## Pa₂CoC₂ (I4/mmm)
r²SCAN results
computed Eg (with SOC): 0.00 eV

## ScIr₃B₄ (P6₃/m)
r²SCAN results
computed Eg (with SOC): 0.00 eV

## Ba2Cu4Sb3As (P-4m2)
r²SCAN results
computed Eg (with SOC): 0.00 eV

## CuSn (Pnma)
r²SCAN results
computed Eg (with SOC): 0.00 eV